Simulation summary

InGaP2 (P3m1)
functional: SevenNet-0+D3(BJ) (machine-learned potential)
volume of the unit cell: 91.00 Å³
number of formula units Z: 1

tetragonal YScMnNiIr (I4/mmm, #139)
functional: r2SCAN meta-GGA
volume of the unit cell: 376.4 Å³
number of formula units Z: 4
volume per atom: 18.82 Å³

BaSrCaFeO6 (P42/mmc)
functional: PET-OMat-S (machine-learned potential)
volume of the unit cell: 280.1 Å³
number of formula units Z: 2

tetragonal Pb₂SnTiO₆ (P4mm, #99)
functional: DFT (PBEsol)
volume of the unit cell (10 atoms): 131.6 Å³

tetragonal YSbO₄ (I4₁/a, #88)
functional: HSE06 hybrid DFT
volume of the unit cell: 300.3 Å³
number of atoms in the cell: 24

PtCu3 (Pm-3m)
functional: EAM (force field)
volume of the unit cell (Z = 1): 47.19 Å³

monoclinic Ca₂BiNbO₆ (C2/m, #12)
functional: r2SCAN meta-GGA
volume of the unit cell (Z = 2): 279.2 Å³

orthorhombic ZnGaPO (Pna2₁, #33)
functional: r²SCAN+rVV10
volume of the unit cell (16 atoms): 245.9 Å³

hexagonal RbLa₂Te₃ (P6₃/mmc, #194)
functional: r²SCAN+rVV10
volume of the unit cell: 455.0 Å³
number of formula units Z: 2

monoclinic Mo₃Al₃Si₂Ge (C2, #5)
functional: PET-OMat-S (machine-learned potential)
volume of the unit cell (Z = 2): 263.9 Å³

monoclinic ZnCdHg₄Se₂Te₄ (C2, #5)
functional: DFT (PBEsol)
remark: doubtful: it relaxed to a cell whose proportions differ from the given one's by over 8%
volume of the unit cell: 670.1 Å³
number of atoms in the cell: 24

trigonal Ta₂PtAl₃ (P3m1, #156)
functional: DFT (PBEsol)
volume of the unit cell: 97.55 Å³
number of atoms in the cell: 6

hexagonal Ba₃MoTc₂O₉ (P6₃/mmc, #194)
functional: r2SCAN meta-GGA
volume of the unit cell (Z = 2): 407.1 Å³

In7AlN8 (P-42m)
functional: PET-OMat-S (machine-learned potential)
volume of the unit cell: 244.8 Å³
number of atoms in the cell: 16

orthorhombic BaO₆Cl₂ (Fdd2, #43)
functional: HSE06 hybrid DFT
volume of the unit cell (72 atoms): 1248 Å³

tetragonal HgAl₂Se₄ (I4̄2m, #121)
functional: HSEsol
volume of the unit cell (14 atoms): 348.6 Å³

rhombohedral In₃GaBP₅ (R3m, #160)
functional: GFN1-xTB (tight binding)
volume of the unit cell (hexagonal axes, Z = 3): 680.9 Å³

monoclinic Ba₂Li₃Al (Cm, #8)
functional: DFT (PBEsol)
volume of the unit cell: 370.5 Å³
number of formula units Z: 2

tetragonal K₃Nb₄W₁₈Bi₄ (P4/mmm, #123)
functional: r²SCAN+rVV10
volume of the unit cell (29 atoms): 680.3 Å³

Ge2SnF8 (C2/m)
functional: r²SCAN+rVV10
volume of the unit cell (22 atoms): 320.2 Å³

orthorhombic MoCu₃ (Pmmm, #47)
functional: SG4
volume of the unit cell: 49.98 Å³
number of formula units Z: 1

trigonal Rh₂In₃ (P3̄m1, #164)
functional: PET-OMat-S (machine-learned potential)
volume of the unit cell: 98.59 Å³
number of atoms in the cell: 5

tetragonal TiWAl (I4mm, #107)
functional: SevenNet-l3i5 (machine-learned potential)
remark: doubtful: it relaxed to a cell whose proportions differ from the given one's by over 8%
volume of the unit cell: 94.13 Å³
number of formula units Z: 2
volume per atom: 15.69 Å³

paramelaconite (Cu₄O₃)
functional: PET-OMat-S (machine-learned potential)
volume of the unit cell: 342.3 Å³
number of atoms in the cell: 28
volume per atom: 12.22 Å³

rhombohedral SrAg₂Ga (R3̄m, #166)
functional: SevenNet-0 (machine-learned potential)
volume of the unit cell (hexagonal axes, 12 atoms): 300.1 Å³

monoclinic FeCo₄Pd₅PtCu (Pm, #6)
functional: r2SCAN meta-GGA
volume of the unit cell (12 atoms): 160.8 Å³

rhombohedral Zr₆N (R3̄, #148)
functional: r2SCAN meta-GGA
volume of the unit cell (hexagonal axes, 21 atoms): 433.0 Å³
volume per atom: 20.62 Å³

cubic Na₃Sc₂V₃O₁₂ (Ia3̄d, #230)
functional: r2SCAN meta-GGA
volume of the unit cell: 1981 Å³
number of atoms in the cell: 160

hexagonal ordered W₀.₅Mo₀.₅Te₂ (P6̄m2, #187)
functional: rev-vdW-DF2
volume of the unit cell (6 atoms): 153.9 Å³

tetragonal V₅S₄ (I4/m, #87)
functional: DFT (PBEsol)
volume of the unit cell (Z = 2): 244.5 Å³

trigonal HfPtSe₄ (P3̄m1, #164)
functional: DFT-LDA
volume of the unit cell (6 atoms): 129.9 Å³

GaAl2N3 (Cm)
functional: HSE06+D3
volume of the unit cell: 251.3 Å³
number of formula units Z: 4
volume per atom: 10.47 Å³